DFT results

## rhombohedral NaCeSe2 (R-3m)
r2SCAN meta-GGA results
cell volume V (hexagonal axes, Z = 3): 335.4 Å³

## orthorhombic VBiTe (Pmn21)
HSE06 hybrid DFT results
remark: not the ground state
cell volume V (6 atoms): 160.7 Å³

## trigonal HfZrTi2S8 (P3m1)
optB88-vdW results
cell volume V (12 atoms): 251.9 Å³

## orthorhombic Hf2TiFe (Imm2)
r2SCAN meta-GGA results
cell volume V (Z = 2): 141.6 Å³

## orthorhombic NaCd (Pmmn)
DFT (PBEsol) results
cell volume V: 96.34 Å³
number of atoms in the cell: 4
volume per atom: 24.08 Å³

## triclinic Cu5Sc5O13 (P1)
r2SCAN meta-GGA results
cell volume V (Z = 1): 265.7 Å³
volume per atom: 11.55 Å³

## MgY2Cd4 (C2/m)
r2SCAN+D3(BJ)-ATM results
cell volume V: 333.5 Å³
number of formula units Z: 2

## orthorhombic GeSiO4 (Cmmm)
DFT (PBE) results
cell volume V: 106.4 Å³
number of formula units Z: 2
volume per atom: 8.870 Å³

## tetragonal AlGaN2 (P4/mmm)
SevenNet-l3i5 (machine-learned potential) results
cell volume V: 36.49 Å³
number of atoms in the cell: 4

## tetragonal GeFe2O4 (I-42m)
AM05 results
remark: not the ground state; doubtful: it relaxed to a cell whose proportions differ from the given one's by over 8%
cell volume V (Z = 2): 174.3 Å³

## Cu4SnSiS6 (Cm)
r2SCAN meta-GGA results
cell volume V: 448.9 Å³
number of formula units Z: 2

## trigonal Zn3Zr2TiN6 (P31m)
r2SCAN meta-GGA results
cell volume V: 141.1 Å³
number of formula units Z: 1

## rhombohedral Sr2LaN2 (R-3m)
r2SCAN+rVV10 results
cell volume V (hexagonal axes, Z = 3): 371.6 Å³

## monoclinic ScAl7N8 (Cm)
DFT (PBEsol) results
cell volume V (32 atoms): 348.1 Å³

## trigonal SrMgZn2Ga2 (P-3m1)
r2SCAN meta-GGA results
cell volume V (Z = 1): 123.7 Å³

## Sr2MnCrCmO7 (I4mm)
r2SCAN+U results
cell volume V (24 atoms): 294.0 Å³

## Tl3FeCl5 (I422)
r2SCAN+U+rVV10 results
cell volume V: 988.6 Å³
number of atoms in the cell: 36

## tetragonal V2CuPd5 (I4/mmm)
DFT (PBEsol) results
cell volume V: 220.0 Å³
number of formula units Z: 2

## orthorhombic CuGeAsS (Pca21)
r2SCAN+rVV10 results
cell volume V: 317.0 Å³
number of formula units Z: 4

## Pb5S2Se2Te (I-4m2)
SevenNet-l3i5 (machine-learned potential) results
cell volume V: 820.7 Å³
number of formula units Z: 2
volume per atom: 41.03 Å³

## orthorhombic diantimony triselenide (Pnma)
PET-MAD-S 1.6+D3(BJ) (machine-learned potential) results
cell volume V (Z = 4): 557.5 Å³
volume per atom: 27.88 Å³

## monoclinic Hf3P4 (Pm)
r2SCAN+rVV10 results
cell volume V: 1214 Å³
number of formula units Z: 10
volume per atom: 17.34 Å³

## tetragonal Rb2AuBr (P4/mmm)
HSE06 hybrid DFT results
cell volume V (Z = 1): 147.0 Å³

## rhombohedral thallium iodate (R3m)
rSCAN results
cell volume V (hexagonal axes, 15 atoms): 273.0 Å³